Calculated properties

crystal; space group; functional; magnetic moment [μB per atom]
CaCuF4; I4/mcm; DFT-r2SCAN; 0.00